Calculated properties

Within r2SCAN+U+rVV10, AgCl6Cu2K2 (C2/m) is found to have an intensity reflection coefficient at 450 nm of 5 %, an intensity reflection coefficient at 550 nm of 9 %, an intensity reflection coefficient at 633 nm of 8 % and an intensity reflection coefficient at 650 nm of 10 %. Within r2SCAN meta-GGA, B2Fe7Sc3 (R-3m) is found to have an intensity reflection coefficient at 450 nm of 52 %, an intensity reflection coefficient at 550 nm of 54 %, an intensity reflection coefficient at 633 nm of 58 % and an intensity reflection coefficient at 650 nm of 59 %. Within r2SCAN meta-GGA, Ta4Mo3Pt (Pmmm) is found to have an intensity reflection coefficient at 450 nm of 54 %, an intensity reflection coefficient at 550 nm of 64 %, an intensity reflection coefficient at 633 nm of 64 % and an intensity reflection coefficient at 650 nm of 64 %. Sr2YPt4Sn3 (P-4m2) was studied in r2SCAN meta-GGA, where its intensity reflection coefficient at 450 nm equals 41 %, its intensity reflection coefficient at 550 nm equals 49 %, its intensity reflection coefficient at 633 nm equals 49 % and its intensity reflection coefficient at 650 nm equals 48 %. Ba2PdAg3In4 (P-4m2) was studied in r2SCAN meta-GGA, where its intensity reflection coefficient at 450 nm equals 52 %, its intensity reflection coefficient at 550 nm equals 69 %, its intensity reflection coefficient at 633 nm equals 71 % and its intensity reflection coefficient at 650 nm equals 70 %. Within r2SCAN meta-GGA, Ni5Pt (P4/mmm) is found to have an intensity reflection coefficient at 450 nm of 69 %, an intensity reflection coefficient at 550 nm of 68 %, an intensity reflection coefficient at 633 nm of 72 % and an intensity reflection coefficient at 650 nm of 73 %. Within r2SCAN meta-GGA, Cu3Mg4 (P6/mmm) is found to have an intensity reflection coefficient at 450 nm of 77 %, an intensity reflection coefficient at 550 nm of 86 %, an intensity reflection coefficient at 633 nm of 87 % and an intensity reflection coefficient at 650 nm of 87 %. Sr5Rh14B10 (Fmmm) was studied in r2SCAN meta-GGA, where its intensity reflection coefficient at 450 nm equals 42 %, its intensity reflection coefficient at 550 nm equals 47 %, its intensity reflection coefficient at 633 nm equals 49 % and its intensity reflection coefficient at 650 nm equals 49 %. Within r2SCAN meta-GGA, AlMo2V5 (I4/mmm) is found to have an intensity reflection coefficient at 450 nm of 56 %, an intensity reflection coefficient at 550 nm of 54 %, an intensity reflection coefficient at 633 nm of 57 % and an intensity reflection coefficient at 650 nm of 58 %. Within r2SCAN meta-GGA, Y2PSe (R-3m) is found to have an intensity reflection coefficient at 450 nm of 24 %, an intensity reflection coefficient at 550 nm of 16 %, an intensity reflection coefficient at 633 nm of 9 % and an intensity reflection coefficient at 650 nm of 9 %. Within r2SCAN meta-GGA, Pd6RhTa (I4/mmm) is found to have an intensity reflection coefficient at 450 nm of 64 %, an intensity reflection coefficient at 550 nm of 66 %, an intensity reflection coefficient at 633 nm of 66 % and an intensity reflection coefficient at 650 nm of 66 %. Within r2SCAN meta-GGA, Ba2Ga3Pt4Si (P-4m2) is found to have an intensity reflection coefficient at 450 nm of 44 %, an intensity reflection coefficient at 550 nm of 63 %, an intensity reflection coefficient at 633 nm of 65 % and an intensity reflection coefficient at 650 nm of 65 %. Within r2SCAN meta-GGA, GdRh2 (Fd-3m) is found to have an intensity reflection coefficient at 450 nm of 61 %, an intensity reflection coefficient at 550 nm of 61 %, an intensity reflection coefficient at 633 nm of 71 % and an intensity reflection coefficient at 650 nm of 71 %. Nb4S8Zr (P63/mmc) was studied in r2SCAN meta-GGA, where its intensity reflection coefficient at 450 nm equals 35 %, its intensity reflection coefficient at 550 nm equals 40 %, its intensity reflection coefficient at 633 nm equals 37 % and its intensity reflection coefficient at 650 nm equals 37 %. Within r2SCAN meta-GGA, BaNb2O6Sr (P4/mmm) is found to have an intensity reflection coefficient at 450 nm of 6 %, an intensity reflection coefficient at 550 nm of 5 %, an intensity reflection coefficient at 633 nm of 79 % and an intensity reflection coefficient at 650 nm of 82 %. Ca2Ni12P7 (P-6) was studied in r2SCAN meta-GGA, where its intensity reflection coefficient at 450 nm equals 40 %, its intensity reflection coefficient at 550 nm equals 50 %, its intensity reflection coefficient at 633 nm equals 53 % and its intensity reflection coefficient at 650 nm equals 53 %. CaAuGaAl (Amm2) was studied in r2SCAN meta-GGA, where its intensity reflection coefficient at 450 nm equals 58 %, its intensity reflection coefficient at 550 nm equals 56 %, its intensity reflection coefficient at 633 nm equals 56 % and its intensity reflection coefficient at 650 nm equals 55 %. Within r2SCAN meta-GGA, Ag2La2SiSn (P3m1) is found to have an intensity reflection coefficient at 450 nm of 47 %, an intensity reflection coefficient at 550 nm of 48 %, an intensity reflection coefficient at 633 nm of 54 % and an intensity reflection coefficient at 650 nm of 55 %. Ca2InNRu (P4/mmm) was studied in r2SCAN meta-GGA, where its intensity reflection coefficient at 450 nm equals 64 %, its intensity reflection coefficient at 550 nm equals 65 %, its intensity reflection coefficient at 633 nm equals 66 % and its intensity reflection coefficient at 650 nm equals 66 %. CaPdZn2 (Cmcm) was studied in r2SCAN meta-GGA, where its intensity reflection coefficient at 450 nm equals 63 %, its intensity reflection coefficient at 550 nm equals 73 %, its intensity reflection coefficient at 633 nm equals 74 % and its intensity reflection coefficient at 650 nm equals 74 %. Ca3Ge4Rh2 (C2/m) was studied in r2SCAN meta-GGA, where its intensity reflection coefficient at 450 nm equals 44 %, its intensity reflection coefficient at 550 nm equals 48 %, its intensity reflection coefficient at 633 nm equals 49 % and its intensity reflection coefficient at 650 nm equals 48 %. Ag9Cu (Cmmm) was studied in r2SCAN meta-GGA, where its intensity reflection coefficient at 450 nm equals 76 %, its intensity reflection coefficient at 550 nm equals 92 %, its intensity reflection coefficient at 633 nm equals 97 % and its intensity reflection coefficient at 650 nm equals 97 %. Within r2SCAN meta-GGA, GeSeY (I4/mmm) is found to have an intensity reflection coefficient at 450 nm of 32 %, an intensity reflection coefficient at 550 nm of 42 %, an intensity reflection coefficient at 633 nm of 53 % and an intensity reflection coefficient at 650 nm of 54 %. CoRhVZn (F-43m) was studied in r2SCAN meta-GGA, where its intensity reflection coefficient at 450 nm equals 62 %, its intensity reflection coefficient at 550 nm equals 64 %, its intensity reflection coefficient at 633 nm equals 62 % and its intensity reflection coefficient at 650 nm equals 61 %.